DFT results

r2SCAN with HSE06 band edges predicts that Se-site Br in monoclinic OsSbSe (No. 14) (at the allowed chemical potentials that minimize its formation energy) (remark: further charges may be stable) has a midgap formation energy of 2.09 eV.
r²SCAN predicts that MnPt5Cu4 (Pmma) has an E_f of -0.26 eV atom⁻¹.
r2SCAN with spin–orbit coupling gives mobile electrons in Zr2TlC MAX phase (remark: The undoped crystal's own electrons and holes change the coefficient by 10 μV/K or more up to 10²¹ per cm³ at 300 K, up to 10²¹ at 600 K and up to 10²¹ at 900 K, and the second set's often at heavier doping and lower temperature too. Those values, of which some even have their sign reversed, hang on the overlap, and on giving electrons and holes the same relaxation time. r2SCAN can close a real gap. HSE06 gives these bands no gap) a Seebeck coefficient S at T = 900 K and doping concentration 1e+18 cm⁻³ of 20 μV K⁻¹, a Seebeck coefficient S at T = 900 K and doping concentration 1e+19 cm⁻³ of 20 μV K⁻¹, a Seebeck coefficient S at T = 900 K and doping concentration 1e+20 cm⁻³ of 20 μV K⁻¹ and a Seebeck coefficient S at T = 900 K and doping concentration 1e+21 cm⁻³ of 19 μV K⁻¹.
r2SCAN+rVV10 gives cubic RbF(100) grown on tetragonal ThOS(001) a work of separation of 0.276 J/m², a closest atomic contact across the interface of 3.20 Å and an interfacial dipole energy of -1.14 eV.
r2SCAN+rVV10 gives RbH2SBr (Pmma) a minimum H–S interatomic distance of 1.36 Å, a minimum H–Br interatomic distance of 2.50 Å and a minimum Rb–Br interatomic distance of 3.41 Å.
r2SCAN+rVV10 predicts that orthorhombic ordered BaSe0.25S0.75 (No. 65) has a bulk modulus divided by modulus of rigidity of 1.75, a longitudinal speed of sound of 4.20 km s⁻¹, a sound velocity vT (shear mode) of 2.39 km s⁻¹, an average sound velocity of 2.66 km s⁻¹, a Debye temperature TD of 246 K and a minimum lattice thermal conductivity of 0.48 W/mK.
r2SCAN+rVV10 gives CsRb3Cu2As2 (Pm) a bulk modulus K of 22 GPa.
r²SCAN gives tetragonal CaY3Ru2 (No. 123) a Ru quadrupolar coupling magnitude of 29.6 MHz and a highest nuclear quadrupole resonance frequency of ruthenium of 8.87 MHz.
r2SCAN+rVV10 predicts that monoclinic TlCeI4 (No. 12) has a magnetization of 0.043 T.
r2SCAN+rVV10 predicts that amorphous As33Sb32Te35 (remark: a learned potential made the glass; its conductivities tend to be high) has a κ_min (Cahill-Pohl, 300 K) of 0.27 W/mK, a high-temperature minimum thermal conductivity (Cahill model) of 0.28 W/mK, a longitudinal sound speed cL of 2.38 km s⁻¹ and a shear wave speed of 1.29 km s⁻¹.
r²SCAN gives orthorhombic Ca2PN3 (No. 64) an EFG Vzz (P) of -5.08 ×10²¹ V/m² and a phosphorus electric field gradient (EFG) asymmetry parameter of 0.59.
r2SCAN+rVV10 predicts that monoclinic PtTeICl (No. 11) has an EFG Vzz (Te) of -23.5 ×10²¹ V/m², a tellurium electric field gradient (EFG) asymmetry parameter of 0.12, an EFG Vzz (I) of 21.0 ×10²¹ V/m², an iodine electric field gradient (EFG) asymmetry parameter of 0.13, an I quadrupolar coupling magnitude of 350 MHz and a highest nuclear quadrupole resonance frequency of iodine of 105 MHz.
r²SCAN predicts that rhombohedral HfNb2Be9 (No. 166) has an E_f of -0.26 eV atom⁻¹.
r2SCAN+rVV10 gives amorphous 62HfO2–38SiO2 (mol%) (remark: a learned potential made the glass) a harmonic vibrational heat capacity per unit mass at 100 K of 0.136 J/(g K), a harmonic vibrational heat capacity per unit mass at 150 K of 0.204 J/(g K), a harmonic vibrational heat capacity per unit mass at 200 K of 0.260 J/(g K), a harmonic vibrational heat capacity per unit mass at 250 K of 0.303 J/(g K), a harmonic vibrational heat capacity per unit mass at 300 K of 0.337 J/(g K) and a harmonic vibrational heat capacity per unit mass at 400 K of 0.385 J/(g K).
r²SCAN gives rhombohedral Sm(HCO2)3 (No. 160) an EFG Vzz (H) of 2.39 ×10²¹ V/m², a hydrogen electric field gradient (EFG) asymmetry parameter of 0.06, a H quadrupolar coupling magnitude of 0.165 MHz, a highest nuclear quadrupole resonance frequency of hydrogen of 0.126 MHz, an EFG Vzz (C) of 4.50 ×10²¹ V/m² and a carbon electric field gradient (EFG) asymmetry parameter of 0.63.
r²SCAN predicts that tetragonal SrAg2V4O12 (No. 125) has a high-frequency dielectric constant of 4.49, an ε_ionic of 4.25, an index of refraction of 2.12, a n_max − n_min of 0.014, an electronic zero-frequency reflectivity R(0) of 0.129 and an electronic polarizability of 35.5 Å³ per formula unit.